DFT results

- Sr₅PbS₆ in C2/m: r2SCAN+rVV10 field gradient Vzz (Pb) 0.35 ×10²¹ V/m², field gradient's asymmetry (Pb) 0.01
- tetragonal YSi₂ (001) deposited on In (101): r2SCAN+rVV10 work of separation 1.27 J/m², shortest distance across 2.71 Å, contact potential 0.56 eV
- Li₂Fe₂Cl₇ in C2/m: r2SCAN+U+rVV10 shifted to the HSE06 gap refractive index at 589 nm (perpendicular to the ab plane) 0.53, refractive index at 589 nm (along a) 1.71, refractive index at 589 nm (along b) 1.77
- YHf₂Sn in Cmcm: r²SCAN states at the Fermi level 0.54 per eV per atom
- CuIn₃Sb₂Te₂ in P-4m2, ε_[100] = -1%, uniaxial: HISS calculated smallest direct gap 0.886 eV, energy relative to the unstrained cell 0.685 meV/atom, uniaxial stress, positive in tension -0.683 GPa
- bismuth oxyselenide in I4/mmm, biaxially strained by +1.5% in the (110) plane: PBEsol lowest optical phonon at the zone centre (negative if imaginary) 31.20 cm⁻¹
- TlHgIF₂ in P2₁/m: HSE06 calculated least direct gap 2.61 eV, calculated band gap with spin-orbit coupling 2.09 eV, calculated least direct gap with spin-orbit coupling 2.38 eV
- La₂Pd₄InP₃ in P-4m2: r²SCAN mean interband ε2 from 800 to 2500 nm 29
- Hf (0001)/SrTiO₃ (100): r2SCAN+rVV10 with HSE06 band edges (remark: this method failed a lab check: a barrier's change between two metals on one substrate) electron barrier 0.0446 eV, hole barrier 3.29 eV
- Sc₃Ir₂PdAl₃ in P-62m: r²SCAN absorption of a small sphere in water (400 to 700 nm) 14 μm²/μm³, absorption of a small sphere in water (700 to 1350 nm) 5.8 μm²/μm³
- alpha-hafnium oxide phosphate: HSE06 calculated band gap 6.78 eV
- ScPu₂Br₆ in C2/m: r2SCAN+rVV10 site moments (Sc) 0.48 μB, site moments (Pu) 5.32 μB
- TlCeCu₂F₈ in I422: r2SCAN+U energy above hull 39 meV/atom, density 5.65 g/cm³
- Ag₂CuSnS₄ in I-4: r²SCAN resistivity at 300 K 58.4 μΩ cm
- YRu₂Cu₃ in P6/mmm: r²SCAN density of states within about 0.2 eV of the Fermi level 0.814 states/eV per atom, shear modulus (Hill average) 59.85 GPa, Young's modulus (Hill average) 159.5 GPa, elastic constant C11 224.9 GPa, elastic constant C12 136.6 GPa, elastic constant C13 102.1 GPa
- MnCuAuGa in F-43m: r²SCAN electrons per atom (filled shells, Mn 3d) 5.6, band centre from the Fermi level (filled shells, Mn 3d) -3.30 eV, electrons per atom (filled shells, Cu 3d) 9.8, band centre from the Fermi level (filled shells, Cu 3d) -3.25 eV, electrons per atom (filled shells, Au 5d) 9.6, band centre from the Fermi level (filled shells, Au 5d) -5.72 eV
- Ca₂PdAu in P4/mmm: r²SCAN density 7.06 g/cm³, energy above competing phases 37 meV/atom, cohesive energy 3.67 eV/atom, states at Fermi level 0.41 per eV per atom
- MgMn3CoNi3 in Pmmm: r²SCAN net magnetic moment 1.75 μB per atom
- Zr₃Te₂ in I4/mmm: r2SCAN+rVV10 states at Fermi level with spin-orbit coupling 0.37 per eV per atom
- NaMgAsO4 in I-4: r²SCAN formation energy -2.08 eV per atom
- BeZn2Te3 in P3m1: HSE06 calculated band gap 2.68 eV
- SrAl₂GeO₆ in P312: r²SCAN net magnetic moment 0.00 μB per atom
- FePdPt14 in Amm2: r²SCAN calculated band gap with spin-orbit coupling 0.00 eV
- BaAu₂GeS₄ in C222₁, temp. 300 K: r²SCAN cubic forces at classical thermal displacements percent of harmonic 19, four phonon percent of heat carrying phonons scattering 12, tunnelling percent of conductivity 9